Ag2CaGeCl6 [R3] by vdW-DF3-opt2 -> CBM effective mass 1.20 m₀
K2Np(PO4)2 [P-3] by r²SCAN -> enthalpy of formation -2.79 eV atom⁻¹
Pd8Sn [I4/mmm] by r²SCAN -> N(E_F) with SOC 0.97 per eV per atom
PbBi2O4 [C2/m] by MACE-MPA-0 (machine-learned potential) -> enthalpy of formation -1.23 eV atom⁻¹
C3H12TlN [R3m], at 3 GPa by GW (G0W0@PBEsol) -> calculated bandgap energy 6.15 eV
SrTa4O11 [P6322] by r²SCAN -> magnetic moment 0.00 μB per atom
BaMnCl4 [I41/amd] by r2SCAN+U+rVV10 -> electron effective mass in the ab plane 3.4 m₀, m_e* along c 2.1 m₀
TlBS2 [R-3m] by r²SCAN -> CBM effective mass 1.20 m₀
Ti3Sn7O20 [Cmmm] by r²SCAN -> max. principal κ_L (300 K, BTE, r2SCAN) 18.60 W/(m·K)
Li2InAlSe4 [I-4] by PBEsol+D3 -> enthalpy of formation -0.97 eV atom⁻¹
CmMnSbO [P4/nmm] by r²SCAN -> formation energy relative to the convex hull 0.0 meV per atom, E_coh 4.95 eV atom⁻¹, crystallographic density D_x 8.98 g/cm3, net magnetic moment 0.00 μB per formula unit, ΔH_f (incl. SOC) -1.830 eV atom⁻¹
YMgB5O10 [P21/c] by r2SCAN shifted to the HSE06 gap -> optical absorption edge at 1 μm⁻¹ (direct transitions only) 8.15 eV, calculated blueshift of the absorption onset from the bandgap 0.19 eV, optical absorption edge at 10 μm⁻¹ (direct transitions only) 8.38 eV, direct contribution to the absorption coefficient at 589 nm 0.00 per μm, photovoltaic efficiency limit of a 0.5 μm film from direct optical transitions 0.0 %
NbRuGe [P-62m] by r²SCAN -> CIELAB lightness L* 82, a* (CIELAB colour) -3, b* value 4, chroma C* 5
Rb3MnBr7 [P4/mbm] by r2SCAN+U+rVV10 -> principal EFG component V_zz at the Mn site -1.52 ×10²¹ V/m², electric field gradient asymmetry η at the manganese nucleus 0.24, magnitude of e²qQ/h at the Mn site 12.2 MHz, highest pure quadrupole resonance frequency of manganese 3.60 MHz
Ni8In2Bi [P4/mmm] by r²SCAN -> DOS at the Fermi level 0.63 per eV per atom
Ag2HgGeTe2Se2 [C2], Te vacancy by r2SCAN+rVV10 with HSE06 band edges (remark: further charges may be stable) -> zero-phonon line energy E_ZPL for capture of a hole by the defect with charge +1 0.43 eV, d_FC (hole capture, initial charge state +1) 0.32 eV, average phonon energy for hole capture in charge state +1 10 meV, S (Huang–Rhys, lower bound) for h⁺ capture at q = +1 33.2, classical energy barrier for hole capture by multiphonon emission at charge +1 0.01 eV
SrLa2Se4 [Fd-3m] by r2SCAN+rVV10 -> band gap pressure coefficient -26.6 meV/GPa, calculated dE_g/d ln V 1.20 eV, calculated direct-gap volume deformation potential a_V 1.03 eV, B 45.0 GPa
Sc4PtAg2In [R-3m], (0001) face, outermost layer Ag, subsurface Sc by r²SCAN -> work function φ 3.51 eV
LaY4Te5 [Immm] by r2SCAN+rVV10 -> principal EFG component V_zz at the La site -5.01 ×10²¹ V/m², electric field gradient asymmetry η at the lanthanum nucleus 0.11, magnitude of e²qQ/h at the La site 24.9 MHz, highest pure quadrupole resonance frequency of lanthanum 5.34 MHz
amorphous SiZrON (38.2 at.% Si, 3.3 at.% Zr, 9.4 at.% O and 49.1 at.% N) by r2SCAN+rVV10 (remark: a learned potential made the glass) -> mass density ρ_m 3.19 g/cm3
AgPdTe2 [Pmma] by r²SCAN -> resistivity × MFP, worst axis 21.6 ×10⁻¹⁶ Ω m²
Ac4Bi2O3 [P42/nnm] by r2SCAN+rVV10 -> crystallographic density D_x 9.19 g/cm3, energy above the convex hull of competing phases 47 meV per atom, E_coh 5.78 eV atom⁻¹, density of states at the Fermi level 0.41 per eV per atom
CuCd3AlTe5 [P1] by HSE -> calculated bandgap energy 1.69 eV
Sc3CoGa2 [Pnma] by r²SCAN -> Sc 3d partial density of states at the Fermi level per eV per Sc atom 0.54, Co 3d partial density of states at the Fermi level per eV per Co atom 0.56, Ga 4s partial density of states at the Fermi level per eV per Ga atom 0.009, Ga 4p partial density of states at the Fermi level per eV per Ga atom 0.32